Q: What does r²SCAN give for UAm6O12 [R-3]?
A: The convex hull distance ΔE_hull is 0.0 meV/atom, the atomisation energy per atom is 6.17 eV/atom, the DOS at E_F is 0.49 per eV per atom, the bare electronic specific heat coefficient γ is 21.7 mJ/(mol K²), the density is 10.9 g/cc and the E_form (SOC) is -3.431 eV/atom.

Task: estimate the r²SCAN result for Li2HfF6 [P-31m].
Answer: S_vib(50 K) 12.6 J/(mol K), S_vib(100 K) 47.7 J/(mol K), S_vib(200 K) 129.6 J/(mol K), S_vib(298 K) 198.0 J/(mol K), S_vib(600 K) 339.3 J/(mol K) and S_vib(1000 K) 450.0 J/(mol K)

Q: What does PBEsol+DMFT give for NiMgS2 [P-4m2]?
A: The Sommerfeld coefficient γ is 6.260 mJ/(mol K²).

Q: What does r²SCAN give for Li10B14O25Cl2 [F23]?
A: The S_vib(50 K) is 15 J/(mol K), the S_vib(100 K) is 87 J/(mol K), the S_vib(200 K) is 321 J/(mol K), the S_vib(298 K) is 561 J/(mol K), the S_vib(600 K) is 1178 J/(mol K) and the S_vib(1000 K) is 1749 J/(mol K).

Q: What does PBEsol+DMFT give for NiAu4In [P4/mmm]?
A: The Sommerfeld coefficient γ is 10.650 mJ/(mol K²).

Task: estimate the r²SCAN result for CoNiPd2 [P4/mmm].
Answer: convex hull distance ΔE_hull 55 meV/atom, atomisation energy per atom 4.36 eV/atom, DOS at E_F 0.95 per eV per atom, bare electronic specific heat coefficient γ 8.92 mJ/(mol K²) and density 10.43 g/cc

Task: estimate the r2SCAN, harmonic, at constant volume result for MgGa2GeN4 [Pmn21].
Answer: molar heat capacity at constant volume at 298 K (harmonic, r²SCAN) 137.6 J/(mol K)

Task: estimate the r²SCAN result for MgHfPtGa [F-43m].
Answer: convex hull distance ΔE_hull 116 meV/atom, atomisation energy per atom 4.86 eV/atom, DOS at E_F 0.36 per eV per atom, bare electronic specific heat coefficient γ 3.40 mJ/(mol K²), density 11.24 g/cc and E_form (SOC) -0.703 eV/atom

Task: estimate the r²SCAN result for Zr2PdAl6 [P-3m1].
Answer: convex hull distance ΔE_hull 85 meV/atom, atomisation energy per atom 4.67 eV/atom, DOS at E_F 0.23 per eV per atom, bare electronic specific heat coefficient γ 4.77 mJ/(mol K²) and density 4.86 g/cc

Q: What does PBEsol+DMFT give for ZrNbCO [P4/mmm]?
A: The Sommerfeld coefficient γ is 3.812 mJ/(mol K²).

Q: What does r²SCAN give for Sc4Rh2AgIn [R-3m]?
A: The convex hull distance ΔE_hull is 95 meV/atom, the atomisation energy per atom is 4.69 eV/atom, the DOS at E_F is 0.54 per eV per atom, the bare electronic specific heat coefficient γ is 10.24 mJ/(mol K²) and the density is 6.74 g/cc.

Task: estimate the PBEsol+DMFT result for PtNi5 [P-6m2] (+1.5% biaxial strain in the (0001) plane).
Answer: Sommerfeld coefficient γ 157.20 mJ/(mol K²)